First-principles data

r2SCAN+rVV10 with HSE06 band edges run on WO8P2 (#12), C(O), Wyckoff position 8j (0.11, 0.26, 0.11), chemical potential limit giving the lowest defect formation energy (remark: further charges may be stable) finished: defect formation energy of the +4 charge state for E_F at the valence band edge = -4.61 eV, defect formation energy of the +1 charge state for E_F at the valence band edge = 2.00 eV, defect formation energy of the 0 charge state for E_F at the valence band edge = 4.32 eV, defect formation energy of the -1 charge state for E_F at the valence band edge = 7.08 eV, defect formation energy of the -2 charge state for E_F at the valence band edge = 11.18 eV
r2SCAN+rVV10 with HSE06 band edges run on skippenite (Bi2TeSe2) (R-3m), Se on Te's site, in the growth that favours it most (remark: Its formation energy is below zero at every Fermi level, so either the crystal takes up this defect in bulk, or a competing phase that would limit it isn't listed) finished: defect formation energy of the +2 charge state for E_F at the valence band edge = -0.25 eV, defect formation energy of the 0 charge state for E_F at the valence band edge = -0.12 eV
r2SCAN with HSE06 band edges run on chalcopyrite InAgS2 (#122), In(Ag), Δμ at the growth limit of lowest defect ΔH_f (remark: further charges may be stable) finished: defect formation energy of the +2 charge state for E_F at the valence band edge = -1.13 eV
r2SCAN+rVV10 with HSE06 band edges run on ordered SnTe0.5S1.5 (#12), S(Te), Δμ at the growth limit of lowest defect ΔH_f (remark: Its formation energy is below zero at every Fermi level, so either the crystal takes up this defect in bulk, or a competing phase that would limit it isn't listed) finished: defect formation energy of the +2 charge state for E_F at the valence band edge = -0.13 eV, defect formation energy of the 0 charge state for E_F at the valence band edge = -0.21 eV
r2SCAN with HSE06 band edges run on palladium phosphide (PdP2) (#15), Si(P), Δμ at the growth limit of lowest defect ΔH_f finished: defect formation energy of the 0 charge state for E_F at the valence band edge = 1.16 eV, defect formation energy of the -1 charge state for E_F at the valence band edge = 1.19 eV
r2SCAN+rVV10 with HSE06 band edges run on alpha-As2Te3 (#12), Sb(Te), 4i site at (0.28, 0, 0.34), under the growth conditions most favorable for the defect (remark: further charges may be stable) finished: defect formation energy of the +1 charge state for E_F at the valence band edge = 1.06 eV, defect formation energy of the -1 charge state for E_F at the valence band edge = 1.16 eV
r2SCAN+rVV10 with HSE06 band edges run on spinel Sc2CdSe4, Zr(Sc), Δμ at the growth limit of lowest defect ΔH_f finished: defect formation energy of the +1 charge state for E_F at the valence band edge = -1.12 eV, defect formation energy of the 0 charge state for E_F at the valence band edge = 0.23 eV
r2SCAN+rVV10 with HSE06 band edges run on strontium sulfide (SrS3) (#41), P(S), Wyckoff site 4a, (x, y, z) = (0, 0, 0.46), atomic chemical potentials minimizing the defect formation energy finished: defect formation energy of the +1 charge state for E_F at the valence band edge = 1.70 eV, defect formation energy of the 0 charge state for E_F at the valence band edge = 1.84 eV, defect formation energy of the -1 charge state for E_F at the valence band edge = 2.83 eV
r2SCAN+rVV10 with HSE06 band edges run on La4N2Se3 (#15), Br(Se), at (0.12, 0.13, 0.54), Wyckoff 8f, defect E_form minimized over allowed chemical potentials (remark: further charges may be stable) finished: defect formation energy of the +1 charge state for E_F at the valence band edge = -2.26 eV
r2SCAN with HSE06 band edges run on AgAlSeS (Cc), interstitial H, in the growth that favours it most finished: defect formation energy of the +1 charge state for E_F at the valence band edge = 0.35 eV, defect formation energy of the 0 charge state for E_F at the valence band edge = 2.36 eV, defect formation energy of the -1 charge state for E_F at the valence band edge = 3.61 eV
r2SCAN with HSE06 band edges run on wolframite-type MoMgO4, Va(Mo), Δμ at the growth limit of lowest defect ΔH_f finished: defect formation energy of the -3 charge state for E_F at the valence band edge = 15.90 eV, defect formation energy of the -4 charge state for E_F at the valence band edge = 20.03 eV, defect formation energy of the -5 charge state for E_F at the valence band edge = 23.93 eV, defect formation energy of the -6 charge state for E_F at the valence band edge = 27.42 eV
r2SCAN+rVV10 with HSE06 band edges run on 2H-WS2 (P63/mmc), S on W's site, in the growth that favours it most finished: defect formation energy of the +2 charge state for E_F at the valence band edge = 4.07 eV, defect formation energy of the +1 charge state for E_F at the valence band edge = 3.69 eV, defect formation energy of the 0 charge state for E_F at the valence band edge = 3.39 eV, defect formation energy of the -1 charge state for E_F at the valence band edge = 4.26 eV, defect formation energy of the -2 charge state for E_F at the valence band edge = 5.81 eV
r2SCAN with HSE06 band edges run on Cu2GeSe3 (Cc), Al on Ge's site, in the growth that favours it most (remark: further charges may be stable) finished: defect formation energy of the -1 charge state for E_F at the valence band edge = 0.55 eV
r2SCAN+rVV10 with HSE06 band edges run on KDyS2 (R-3m), K vacancy, in the growth that favours it most finished: defect formation energy of the +1 charge state for E_F at the valence band edge = 1.20 eV, defect formation energy of the 0 charge state for E_F at the valence band edge = 1.43 eV, defect formation energy of the -1 charge state for E_F at the valence band edge = 1.76 eV
r2SCAN with HSE06 band edges run on InCu2BSe4 (#82), Va(In), Δμ at the growth limit of lowest defect ΔH_f finished: defect formation energy of the +1 charge state for E_F at the valence band edge = 1.92 eV, defect formation energy of the -3 charge state for E_F at the valence band edge = 3.76 eV
r2SCAN+rVV10 with HSE06 band edges run on HgAg2GeSe3S (#8), Va(Se), Wyckoff site 2a, (x, y, z) = (0.68, 0, 0.22), atomic chemical potentials minimizing the defect formation energy (remark: further charges may be stable) finished: defect formation energy of the +2 charge state for E_F at the valence band edge = 0.67 eV, defect formation energy of the +1 charge state for E_F at the valence band edge = 1.24 eV, defect formation energy of the 0 charge state for E_F at the valence band edge = 1.27 eV
r2SCAN+rVV10 with HSE06 band edges run on CdZnTe2 (I-42d), F on Te's site, in the growth that favours it most finished: defect formation energy of the +1 charge state for E_F at the valence band edge = 0.70 eV, defect formation energy of the 0 charge state for E_F at the valence band edge = 2.06 eV, defect formation energy of the -1 charge state for E_F at the valence band edge = 2.83 eV, defect formation energy of the -2 charge state for E_F at the valence band edge = 5.25 eV
r2SCAN+rVV10 with HSE06 band edges run on ordered Mg0.5Zn0.5Se (#33), Se(Zn), Δμ at the growth limit of lowest defect ΔH_f finished: defect formation energy of the +2 charge state for E_F at the valence band edge = 0.64 eV, defect formation energy of the +1 charge state for E_F at the valence band edge = 0.98 eV, defect formation energy of the 0 charge state for E_F at the valence band edge = 1.75 eV, defect formation energy of the -1 charge state for E_F at the valence band edge = 3.82 eV, defect formation energy of the -2 charge state for E_F at the valence band edge = 5.63 eV
r2SCAN with HSE06 band edges run on zincospiroffite (Zn2Te3O8), Sm(Te), at (0.14, 0.2, 0.05), Wyckoff 8f, defect E_form minimized over allowed chemical potentials (remark: further charges may be stable) finished: defect formation energy of the +1 charge state for E_F at the valence band edge = 1.88 eV, defect formation energy of the 0 charge state for E_F at the valence band edge = 3.12 eV, defect formation energy of the -1 charge state for E_F at the valence band edge = 4.49 eV
r2SCAN+rVV10 with HSE06 band edges run on VO5P (#85), interstitial vanadium, Δμ at the growth limit of lowest defect ΔH_f (remark: further charges may be stable) finished: defect formation energy of the +5 charge state for E_F at the valence band edge = -5.76 eV, defect formation energy of the +4 charge state for E_F at the valence band edge = -5.35 eV, defect formation energy of the +3 charge state for E_F at the valence band edge = -3.95 eV, defect formation energy of the +2 charge state for E_F at the valence band edge = -2.45 eV
r2SCAN with HSE06 band edges run on TiSi2O6 (#15), O(i), Δμ at the growth limit of lowest defect ΔH_f (remark: further charges may be stable) finished: defect formation energy of the +2 charge state for E_F at the valence band edge = -0.07 eV, defect formation energy of the +1 charge state for E_F at the valence band edge = 1.57 eV, defect formation energy of the 0 charge state for E_F at the valence band edge = 3.15 eV, defect formation energy of the -1 charge state for E_F at the valence band edge = 6.56 eV, defect formation energy of the -2 charge state for E_F at the valence band edge = 9.59 eV
r2SCAN with HSE06 band edges run on neodymium erbium sulfide (NdEr3S6) (#11), Er(i), Δμ at the growth limit of lowest defect ΔH_f (remark: further charges may be stable) finished: defect formation energy of the +3 charge state for E_F at the valence band edge = -2.76 eV
r2SCAN with HSE06 band edges run on lanthanum tantalum oxide (LaTa3O9) (#62), Cl(O), 4c site (0.44, 0.25, 0.52), most favorable growth conditions for this defect (remark: further charges may be stable) finished: defect formation energy of the +1 charge state for E_F at the valence band edge = -1.17 eV, defect formation energy of the -1 charge state for E_F at the valence band edge = 6.43 eV
r2SCAN with HSE06 band edges run on LaSbO4 (P21/c), Zr on La's site, in the growth that favours it most (remark: further charges may be stable) finished: defect formation energy of the +1 charge state for E_F at the valence band edge = -1.72 eV, defect formation energy of the -1 charge state for E_F at the valence band edge = 5.83 eV
r2SCAN with HSE06 band edges run on zinc beryllium oxide (Zn3BeO4) (#31), Li(Zn), Wyckoff site 2a, (x, y, z) = (0, 0.15, 0), atomic chemical potentials minimizing the defect formation energy (remark: further charges may be stable) finished: defect formation energy of the +1 charge state for E_F at the valence band edge = 2.10 eV, defect formation energy of the 0 charge state for E_F at the valence band edge = 1.45 eV, defect formation energy of the -1 charge state for E_F at the valence band edge = 2.12 eV
r2SCAN+rVV10 with HSE06 band edges run on C8H4F3N (#14), Cl(F), Wyckoff 4e, x = 0.2, y = 0.61, z = 0.25, equilibrated with the competing phases the compound would decompose into finished: defect formation energy of the 0 charge state for E_F at the valence band edge = 0.81 eV
r2SCAN with HSE06 band edges run on CuAu-ordered In0.5Ga0.5P, Va(In), Δμ at the growth limit of lowest defect ΔH_f finished: defect formation energy of the +3 charge state for E_F at the valence band edge = 1.54 eV, defect formation energy of the +2 charge state for E_F at the valence band edge = 1.97 eV, defect formation energy of the +1 charge state for E_F at the valence band edge = 2.18 eV, defect formation energy of the 0 charge state for E_F at the valence band edge = 3.27 eV, defect formation energy of the -1 charge state for E_F at the valence band edge = 4.09 eV, defect formation energy of the -2 charge state for E_F at the valence band edge = 4.83 eV
r2SCAN with HSE06 band edges run on half-Heusler RhZrSb, As(Sb), Δμ at the growth limit of lowest defect ΔH_f finished: defect formation energy of the 0 charge state for E_F at the valence band edge = 0.22 eV
r2SCAN with HSE06 band edges run on niobium palladium selenide (Nb2Pd3Se8) (#55), Ti(Nb), Δμ at the growth limit of lowest defect ΔH_f finished: defect formation energy of the 0 charge state for E_F at the valence band edge = 0.70 eV, defect formation energy of the -1 charge state for E_F at the valence band edge = 0.80 eV
r2SCAN with HSE06 band edges run on β-TiBa2O4, Cl(O), 4e site at (0.14, 0.68, 0.64), most favorable growth conditions for the defect (remark: further charges may be stable) finished: defect formation energy of the 0 charge state for E_F at the valence band edge = 2.42 eV, defect formation energy of the -1 charge state for E_F at the valence band edge = 7.37 eV
r2SCAN with HSE06 band edges run on zinc platinum oxide (ZnPt3O6) (#65), N(O), Wyckoff 8p, x = 0.21, y = 0.37, z = 0, μ_i fixed by the competing phases the host would decompose into (remark: further charges may be stable) finished: defect formation energy of the 0 charge state for E_F at the valence band edge = 2.38 eV, defect formation energy of the -1 charge state for E_F at the valence band edge = 2.60 eV
r2SCAN with HSE06 band edges run on orthorhombic W3Y2O12, O(i), Δμ at the growth limit of lowest defect ΔH_f finished: defect formation energy of the +2 charge state for E_F at the valence band edge = 1.24 eV, defect formation energy of the +1 charge state for E_F at the valence band edge = 1.14 eV, defect formation energy of the 0 charge state for E_F at the valence band edge = 2.15 eV, defect formation energy of the -1 charge state for E_F at the valence band edge = 5.58 eV, defect formation energy of the -2 charge state for E_F at the valence band edge = 9.46 eV